First-principles data

Compound; Space group; Theory; Result
rhombohedral samarium orthoaluminate; -; r²SCAN; "unit cell volume (hexagonal axes, Z = 6) 311.7 Å³; volume per atom 10.39 Å³"
YOBr; R-3m; r²SCAN; cell volume V (hexagonal axes, 18 atoms) 388.8 Å³
HfTi2C2; Immm; r2SCAN-L; "unit-cell volume 131.5 Å³; number of atoms in the cell 10"
rhombohedral ZrW₄C₅ (zirconium tungsten carbide); No. 166; PBE; "unit-cell volume (hexagonal axes) 325.8 Å³; number of formula units Z 3; volume per atom 10.86 Å³"
W3Co3GeSi2; P-62m; PBE; "unit-cell volume 117.5 Å³; number of atoms in the cell 9; volume per atom 13.05 Å³"
hexagonal YLiGe (yttrium lithium germanide); No. 186; PBEsol; volume of the unit cell (Z = 2) 116.5 Å³
trigonal copper indium selenide; No. 156; r2SCAN+SOC; cell volume V (4 atoms) 98.44 Å³
triclinic potassium fluorotrioxochromate(VI); No. 1; r²SCAN; "volume of the conventional unit cell 192.5 Å³; number of atoms in the cell 12"
cubic MgMnNi₄ intermetallic; No. 216; r²SCAN; "unit cell volume 297.4 Å³; number of atoms in the cell 24; volume per atom 12.39 Å³"
rhombohedral ZrMg₂GeO₆; No. 146; PBE; "volume of the unit cell (hexagonal axes, Z = 3) 333.0 Å³; volume per atom 11.10 Å³"
monoclinic Cu₂SiSe₂S; No. 9; HSE06; "unit cell volume 474.7 Å³; number of formula units Z 4"
wurtzite cadmium(II) selenide; No. 186; r2SCAN+D4; "unit-cell volume 114.2 Å³; number of atoms in the cell 4"
tetragonal Ca₂AgSn intermetallic; No. 123; r²SCAN; volume of the conventional unit cell (Z = 1) 105.8 Å³
KTaSe2; P-6m2; PET-OMat-S+D3(BJ) (machine-learned potential); "cell volume 87.96 Å³; number of formula units Z 1; volume per atom 21.99 Å³"
Hf2Ta3C5; C2/m; PET-MAD-S 1.6 (machine-learned potential); "cell volume V 231.5 Å³; number of formula units Z 2"
Cd15Be8ZrO24; P1; r²SCAN; unit cell volume (Z = 1) 582.7 Å³
AlB2-type TiB2; P6/mmm; MACE-MPA-0 (a learned potential that was trained on PBE), at its own relaxed structure and not DFT's; unit cell volume (Z = 1) 25.65 Å³
tetragonal NbNi₄ intermetallic; No. 87; MACE-MPA-0 (machine-learned potential); conventional cell volume (10 atoms) 122.1 Å³
orthorhombic Ta₅W intermetallic; No. 65; PBEsol; "cell volume V 207.3 Å³; number of formula units Z 2; volume per atom 17.27 Å³"
hcp Mg; P63/mmc; PET-MAD-S 1.6 (machine-learned potential); "volume of the unit cell 45.53 Å³; number of atoms in the cell 2"
tetragonal FePd₇ intermetallic; No. 139; PBEsol; "unit-cell volume 228.5 Å³; number of atoms in the cell 16"
tetragonal ordered Ba₀.₅Ca₀.₅TiO₃; No. 123; PET-OMAD-S (machine-learned potential); volume of the unit cell (10 atoms) 119.3 Å³
rhombohedral ordered Ba₀.₅Ca₀.₅Zn; No. 160; r2SCAN+SOC; unit-cell volume (hexagonal axes, 12 atoms) 403.3 Å³
monoclinic Ag₅CuSn₂ intermetallic; No. 6; SevenNet-0 (machine-learned potential); unit-cell volume (Z = 1) 149.3 Å³
2H-BaCoO3; P63/mmc; r²SCAN; "volume of the unit cell 130.4 Å³; number of atoms in the cell 10"
MnP-type IrSi; Pnma; r²SCAN; "unit cell volume 113.0 Å³; number of atoms in the cell 8; volume per atom 14.13 Å³"
hexagonal YAuO₂ (yttrium gold oxide); No. 194; HSE06; cell volume (8 atoms) 131.7 Å³
tetragonal Ta₄AlSi (tantalum aluminum silicide); No. 97; MACE-MPA-0 (machine-learned potential); "cell volume 202.1 Å³; number of formula units Z 2"
orthorhombic Y₂Cu₂Sn intermetallic; No. 65; HSE06; conventional cell volume (Z = 2) 214.7 Å³
Nb2ZrGeO8; Pmm2; PET-OMat-S (machine-learned potential); "unit-cell volume 134.9 Å³; number of formula units Z 1; volume per atom 11.24 Å³"
rhombohedral magnesium metatitanate; No. 155; PBEsol+U; volume of the conventional unit cell (hexagonal axes, Z = 6) 327.7 Å³
cubic HfCu₃S₄ (hafnium copper sulfide); No. 215; HSE06; "volume of the unit cell 180.0 Å³; number of formula units Z 1; volume per atom 22.50 Å³"